compound, symmetry, system, method, remark, result
hexagonal Ti(10-11)/cubic ZnS(110) interface, -, -, r²SCAN+rVV10, this method failed a lab check: work of separation, work of separation (WoS) 2.62 J/m^2
Zn3LaAs3, "Pnma, #62", -, DFT-r2SCAN, -, average vibrational frequency of the lanthanum atoms 92 cm⁻¹; average vibrational frequency of the zinc atoms 133 cm⁻¹; average vibrational frequency of the arsenic atoms 156 cm⁻¹
NiPO4, "P21/c, #14", -, r²SCAN+U, -, Néel point 52 K; mean-field transition temperature TMF 108 K; paramagnetic Curie–Weiss temperature -127 K; energy width of the spin-wave spectrum 19 meV; highest magnon speed 12 km/s; minimum magnon velocity v_min 2.1 km/s
VTi3S3Se5, "P3m1, #156", fixed Mo3VS3Se5 cell, GAM, -, net spin moment 0.08 μB/atom
Os2TaMg, "P4/mmm, #123", -, DFT-PBEsol, -, ρ 15.89 g cm⁻³; average distance from each atom to its closest neighbor 2.700 Å; cell parameter a 3.140 Å; c-axis length 6.207 Å; average distance from the Os site to its 14 nearest neighbors 2.888 Å
In3Cd3P3Se2S, "Cm, #8", external pressure of 1.5 GPa, DFT-r2SCAN, -, atomic volume 26.0 Å³/atom
Be2Ge2AsP3, "C2, #5", point defect Sb_Ge, r²SCAN with HSE06 band edges, -, "ZPL energy for hole capture by the 0 charge state 1.31 eV; reorganisation energy λ for hole capture by a centre of charge 0 0.22 eV; mean energy of the phonons coupled to hole capture by a centre of charge 0 35 meV; lower-bound Huang-Rhys factor for capture of a hole by the defect with charge 0 6.1; ΔEb (classical, nonradiative hole capture, q = 0) 1.39 eV; emission peak energy for radiative hole capture in charge state 0 1.10 eV"
Al4GaIrSc, "P4/mmm, #123", -, DFT-r2SCAN, -, average volume of scandium atoms by Bader partitioning 11.5 Å³; average volume of iridium atoms by Bader partitioning 41.2 Å³; average volume of gallium atoms by Bader partitioning 24.4 Å³; average volume of aluminum atoms by Bader partitioning 10.3 Å³